DFT results

C (space group C2/m, #12) / HSE06+BSE / 589 nm refractive index with excitonic contributions included 2.455 [experiment: C (diamond, Fd-3m): refractive index 2.417 (visible light)]